Simulation summary

Task: estimate the PET-OMat-S+D3(BJ) (machine-learned potential) result for MgZn7S5Se3 in P3m1.
Answer: volume of the unit cell 335.5 Å³ and number of formula units Z 1

Task: estimate the DFT (r2SCAN) result for tetragonal Tl3Cu8Co2S8 in I4/mmm.
Answer: unit cell volume (42 atoms) 747.6 Å³

Q: What does hybrid DFT (HSE06) give for monoclinic Ca2TiTcO6 in P21/c?
A: The cell volume is 226.2 Å³, the number of formula units Z is 2 and the volume per atom is 11.31 Å³.

Task: estimate the r2SCAN+rVV10 result for rhombohedral Sb2S2Se in R3m.
Answer: unit-cell volume (hexagonal axes) 377.9 Å³ and number of formula units Z 3

Task: estimate the SevenNet-l3i5 (machine-learned potential) result for monoclinic Sc6CoPtCu4 in C2/m.
Answer: volume of the unit cell 411.0 Å³ and number of atoms in the cell 24

Q: What does r2SCAN+rVV10 give for trigonal Ag2PtBr6 in P-31m?
A: The cell volume V is 228.8 Å³, the number of formula units Z is 1 and the volume per atom is 25.42 Å³.

Q: What does DFT (LDA) give for rhombohedral ordered HgS0.5Te0.5 in R3m?
A: The conventional cell volume (hexagonal axes) is 345.8 Å³, the number of atoms in the cell is 12 and the volume per atom is 28.81 Å³.

Q: What does DFT (r2SCAN) give for tetragonal Ti4TaN4 in I4/m?
A: The unit-cell volume (Z = 2) is 191.2 Å³ and the volume per atom is 10.62 Å³.

Task: estimate the DFT (r2SCAN) result for monoclinic RbBaLaTi3O9 in Cm.
Answer: conventional cell volume 754.2 Å³, number of atoms in the cell 60 and volume per atom 12.57 Å³

Q: What does r2SCAN+U give for monoclinic Fe2F5·2H2O in C2/c?
A: The volume of the unit cell is 538.7 Å³ and the number of atoms in the cell is 52.

Task: estimate the SevenNet-0 (machine-learned potential) result for orthorhombic CoPS in Pca21.
Answer: unit-cell volume 160.7 Å³, number of formula units Z 4 and volume per atom 13.39 Å³

Q: What does DFT (r2SCAN) give for triclinic Zn5Ga16Sn3SbAs23 in P1?
A: The volume of the conventional unit cell is 1129 Å³ and the number of formula units Z is 1.